Simulation summary

DFT-r2SCAN predicts that CaRuAl4 in Pmma has an elastic constant (C44) of 60.5 GPa, an elastic constant (C55) of 40.7 GPa and an elastic constant (C66) of 77.4 GPa.
DFT-r2SCAN predicts that Ca2Co2CP2 in C2/m has a states at the Fermi level per eV per atom of its element (Ca 3d) of 0.18, a states at the Fermi level per eV per atom of its element (Co 3d) of 0.64, a states at the Fermi level per eV per atom of its element (C 2p) of 0.21 and a states at the Fermi level per eV per atom of its element (P 3p) of 0.30.